{"formula": "LiZrTiTaC2S2", "sg": "R-3m", "xc": "DFT (r2SCAN)", "conventional cell volume (hexagonal axes) [Å³]": 651.8, "number of formula units Z": 6}
{"formula": "Mn3VO4 (manganese vanadium oxide)", "sg": "Pm-3m", "xc": "r²SCAN+U", "volume of the unit cell [Å³]": 85.92, "number of formula units Z": 1, "volume per atom [Å³]": 10.74}
{"formula": "MgSc2TaS6 (magnesium scandium tantalum sulfide)", "sg": "Imma", "xc": "r²SCAN+rVV10", "cell volume (80 atoms) [Å³]": 1689}
{"formula": "half-Heusler HfPtGe", "xc": "PET-MAD-S 1.6+D3(BJ) (machine-learned potential)", "cell volume [Å³]": 226.5, "number of atoms in the cell": 12}
{"formula": "C6H11AuCl2S3", "sg": "P212121", "xc": "rVV10", "volume of the unit cell (Z = 4) [Å³]": 1118}
{"formula": "CaIn2P2", "sg": "R-3m", "xc": "DFT (LDA)", "conventional cell volume (hexagonal axes) [Å³]": 350.9, "number of formula units Z": 3}
{"formula": "Ga2SbTe4", "sg": "I4/m", "xc": "DFT-PBEsol", "unit-cell volume (14 atoms) [Å³]": 417.7}
{"formula": "Ga2SbAs", "sg": "Cm", "xc": "r²SCAN+D4", "unit cell volume [Å³]": 406.2, "number of formula units Z": 4, "volume per atom [Å³]": 25.39}